Calculated properties

| compound | space group | case | theory | remark | result | experiment |
|---|---|---|---|---|---|---|
| 4H-Ag | P63/mmc | -3% biaxial strain in the (0001) plane | PBE | - | average DOS within approximately ±0.2 eV of the Fermi level 0.273 states/eV per atom; avg. Fermi velocity vF 13.92 10⁵ m/s; mean biaxial stress (tension positive) -6.739 GPa | - |
| Ba4PtP2 | P4/mmm | - | PBEsol | - | ρ 6.01 g cm⁻³; density of states at the Fermi level 0.02 per eV per atom | - |
| ZnCs₃ICl₄ | I4/mcm | - | HSE06 | - | theoretical minimum vertical gap between the valence and conduction bands 5.04 eV | - |
| B2 AuLu | Pm-3m | -1.5% biaxial strain in the (001) plane | CHGNet 0.3.0 (machine-learned potential) | - | softest optical mode frequency at q = 0 (negative if unstable) 54.27 cm^-1 | - |
| BaTe₂Br | Cmcm | - | r²SCAN+rVV10 | - | V/N 33.9 Å3/atom | - |
| Pb₂P₂S₇ | C2 | -0.5% uniaxial strain along [001] | HSE06@PBE | - | theoretical direct band gap 2.747 eV | - |
| Co₂KSeS | I4mm | - | r²SCAN | the magnetic order is undecided | magnetization M 0.00 μB/atom | - |
| Hg2InSe3I | C2/m | - | r²SCAN+rVV10 | - | ρ 7.27 g cm⁻³; signed distance to the hull of all other phases (positive above) 87 meV per atom; cohesive energy Ec 2.32 eV atom⁻¹ | - |
| 1T-PtSe2 | P-3m1 | sheet, 1 layer | PBE | doubtful: it includes the strain energy of another functional's geometry | cleaving energy -0.15 J/m² | - |
| GaP | P6₄22 | - | r²SCAN | - | ρ 4.55 g cm⁻³; signed distance to the hull of all other phases (positive above) 257 meV per atom; cohesive energy Ec 3.38 eV atom⁻¹ | GaP (cubic, F-43m): density = 4.138 g/cm³ (300 K); GaP (sphalerite, F-43m): cohesive energy = 168.8 kcal/mol (heat of atomization from formation and evaporation heats) |
| NO₃I | P-1 | - | r²SCAN+D4 | - | V/N 18.5 Å3/atom | - |
| Rb2AgInI6 | P21/c | - | r²SCAN+rVV10 | - | V/N 38.8 Å3/atom | - |